First-principles data

| crystal | space group | method | result |
|---|---|---|---|
| CrB-type HfAl | Cmcm | PET-OMat-S (machine-learned potential) | unit cell volume (8 atoms) 152.3 Å³ |
| PdPtCu2O4 | P2/m | BEEF-vdW | unit cell volume (Z = 1) 94.33 Å³ |
| rock-salt PbSe | - | GGA-PBEsol | conventional cell volume 227.7 Å³; number of atoms in the cell 8 |
| trigonal MnTi$_2$I$_6$ | P$\bar{3}$m1 | r2SCAN+U+rVV10 | conventional cell volume (Z = 1) 308.3 Å³; volume per atom 34.26 Å³ |
| tetragonal NpRu$_2$Si$_2$ | I4/mmm | r²SCAN | unit cell volume 167.8 Å³; number of atoms in the cell 10 |
| Ti3Ge2SiN8 | R3m | r²SCAN | unit cell volume (hexagonal axes) 425.2 Å³; number of formula units Z 3 |
| monoclinic Cd$_3$ZnS$_3$Se | Cm | SevenNet-l3i5+D3(BJ) (machine-learned potential) | unit cell volume 393.1 Å³; number of formula units Z 2 |
| ilmenite-type ZnTiO$_3$ | R$\bar{3}$ | rigid-ion Morse (force field) | unit cell volume (hexagonal axes, Z = 6) 310.7 Å³ |